DFT results

We ran r²SCAN+U on zinc gallium molybdenum oxide (Zn₂GaMoO₅) (space group P6₃/mmc, no. 194) and found that its total magnetic moment per atom is 0.00 μ_B/atom.
We ran r²SCAN+rVV10 on NaInP2S6 (space group Fdd2) and found that its magnitude of CQ(In) is 20.6 MHz, its highest nuclear quadrupole resonance frequency of indium is 3.33 MHz, its P-site Vzz is 0.62 ×10²¹ V/m² and its EFG asymmetry parameter η at the P site is 0.95.
We ran HSE06 + SOC on electrons in BaGe2S5 (space group Fd-3m) and found that its 900 K Seebeck coefficient when doped to 1e+18 carriers per cubic centimeter is -714 uV/K, its 900 K Seebeck coefficient when doped to 1e+19 carriers per cubic centimeter is -516 uV/K, its 900 K Seebeck coefficient when doped to 1e+20 carriers per cubic centimeter is -318 uV/K and its 900 K Seebeck coefficient when doped to 1e+21 carriers per cubic centimeter is -129 uV/K.
We ran r²SCAN+rVV10 on C₃₂H₃₄N₄O₆ (space group P1̄, no. 2) and found that its formation energy from the elements is -0.18 eV atom⁻¹.
When the Sc-Pt-Ga compound ScPt₂Ga (space group P6₃/mmc, no. 194) is calculated with r²SCAN, the plasma frequency is 4.83 eV, the vF,rms is 5.10 ×10⁵ m/s, the ρ0λ product is 12.3 ×10⁻¹⁶ Ω m², the lowest Drude plasma frequency is 3.98 eV, the maximum Drude plasma frequency is 5.21 eV and the ρλ product along the best axis is 10.7 ×10⁻¹⁶ Ω m².
When iron oxide (Fe₁₁O₁₂) (space group P1̄, no. 2) is calculated with r²SCAN+U, the total magnetic moment per atom is 0.00 μ_B/atom.
When BiCdPuO6 (space group P-31c) is calculated with r²SCAN+U, the total magnetic moment per atom is 0.00 μ_B/atom.
When BeO (space group P42/mnm) (+2.4% biaxial strain in the (001) plane, other dimensions held) is calculated with HSE06+BSE, the binding energy of the first direct exciton is 0.711 eV and the RI at 589 nm (incl. excitons) is 1.762. In experiments on unstrained BeO (hexagonal, P63mc), the refractive index is 1.719 (293 K). In experiments on unstrained BeO (wurtzite, P63mc), the exciton binding energy is 175 meV.
We ran r²SCAN+rVV10 on C12H28BrN (space group I-4) and found that its electron effective mass for density of states calculations is 1.0 mₑ, its CB effective density of states at 300 K is 2.5e+19 per cm³, its energy offset of the second conduction band from the first is 1.19 eV, its hole eff. mass is 25 mₑ, its valence band DOS mass is 18 mₑ and its Nv at 300 K is 1.9e+21 per cm³.
We ran HSE06 + SOC on holes in Li2CdSiO4 (space group Pmn21) and found that its 300 K Seebeck coefficient when doped to 1e+18 carriers per cubic centimeter is 724 uV/K, its 300 K Seebeck coefficient when doped to 1e+19 carriers per cubic centimeter is 526 uV/K, its 300 K Seebeck coefficient when doped to 1e+20 carriers per cubic centimeter is 330 uV/K and its 300 K Seebeck coefficient when doped to 1e+21 carriers per cubic centimeter is 153 uV/K.
We ran r²SCAN on copper rhodium fluoride (Cu₃RhF₈) (space group C222, no. 21) (remark: has imaginary modes) and found that its lowest phonon frequency ω_min (imaginary shown as negative) is -109 cm-1.
When Ni2FeGe (space group F-43m) is calculated with r²SCAN, the total magnetic moment per atom is 0.80 μ_B/atom.